With hybrid DFT (HSE06), we obtain for CaTb2Se4 in Pnma, no. 62 (remark: 4f levels left out) a calculated band gap of 1.86 eV. With hybrid DFT (HSE06), we obtain for C6H5BrN2O2 in Pna2_1, no. 33 a calculated band gap of 2.84 eV. Calculations on a random alloy of SrZnAs0.733Sb0.267F in P4/nmm with hybrid DFT (HSE06) yield a calculated band gap of 1.23 eV. With hybrid DFT (HSE06), we obtain for BaHfF6 in Cmme, no. 67 a calculated band gap of 9.53 eV. With HSE06 with spin-orbit coupling, we obtain for Bi3SbTe6 in R3m, no. 160 a calculated band gap of 0.06 eV. With GW (G0W0 from r²SCAN), we obtain for ScIn3S6 in R3 a calculated band gap of 2.40 eV. With hybrid DFT (HSE06), we obtain for ZnZr3 in Pmmn, no. 59 (on the lattice of MgZr3) a calculated band gap of 0.00 eV. Calculations on Fe2InTaO6 in R3, no. 146 with PBEsol+DMFT yield a calculated band gap of 2.00 eV.